DFT results

Y<sub>5</sub>ScZn<sub>6</sub> [Immm] by PBEsol => density of states within about 0.4 eV of the Fermi level 0.896 states/eV per atom
Cu<sub>4</sub>Co<sub>4</sub>Pt<sub>2</sub>MnNi [I4/mmm] by HSE06 => density of states within about 0.4 eV of the Fermi level 0.343 states/eV per atom, spin polarisation near the Fermi level -30.99 %, largest spin moment on one atom 4.299 μB
TaZn2Ga4 [I4/mmm], neutral Ta vacancy, 28-atom cell by HISS => density of states within about 0.4 eV of the Fermi level 0.160 states/eV per atom
Heusler HfPd<sub>2</sub>Sn [Fm-3m] by HISS => density of states within about 0.4 eV of the Fermi level 0.266 states/eV per atom
Ta<sub>3</sub>WIr<sub>4</sub> [Pmmm] by LDA => density of states within about 0.4 eV of the Fermi level 0.657 states/eV per atom
Cu<sub>5</sub>Sn [P2/m] by r2SCAN => density of states within about 0.4 eV of the Fermi level 0.267 states/eV per atom, highest zone-centre vibration of the computed cell 234.5 cm⁻¹
Pt<sub>4</sub>Pd<sub>3</sub>Sb [C2/m], point defect Sn<sub>Sb</sub>, 1-in-4 replacement by r2SCAN (remark: doubtful: the k-mesh, or the interpolation on it, may be too coarse) => density of states within about 0.4 eV of the Fermi level 0.938 states/eV per atom
W2InGaO8 [Imm2], at 1.5 GPa by r2SCAN-L => density of states within about 0.4 eV of the Fermi level 0.453 states/eV per atom
CaLa<sub>2</sub>InO [P4/mmm] by r2SCAN+D3(BJ)-ATM => density of states within about 0.4 eV of the Fermi level 0.531 states/eV per atom
Al<sub>3</sub>GaTe<sub>4</sub> [Pm-3m] by HISS => density of states within about 0.4 eV of the Fermi level 0.323 states/eV per atom
HfRh6SiP3 [P-6], neutral P vacancy, 33-atom cell by r2SCAN => density of states within about 0.4 eV of the Fermi level 0.471 states/eV per atom
TiW<sub>2</sub>AlC<sub>2</sub> [P6<sub>3</sub>/mmc] by LDA => density of states within about 0.4 eV of the Fermi level 0.413 states/eV per atom
BaIr<sub>2</sub>As<sub>2</sub> [I4/mmm] by PBEsol (remark: doubtful: it relaxed to a cell whose proportions differ from the given one's by over 8%) => density of states within about 0.4 eV of the Fermi level 0.483 states/eV per atom
beta1-Cu<sub>3</sub>Al [Fm-3m], point defect Pb<sub>Al</sub>, 1-in-8 replacement by PBEsol => density of states within about 0.4 eV of the Fermi level 0.277 states/eV per atom
IrCo<sub>2</sub>Cu<sub>2</sub>Al<sub>5</sub> [C2/m] by HSE06 => density of states within about 0.4 eV of the Fermi level 0.315 states/eV per atom
CrPd5Te [P4/mmm], P substituting for Te, 1 in 4 by MGGAC (remark: not the ground state) => density of states within about 0.4 eV of the Fermi level 0.649 states/eV per atom, spin polarisation near the Fermi level 56.80 %, net spin moment of the cell 15.63 μB, largest spin moment on one atom 3.711 μB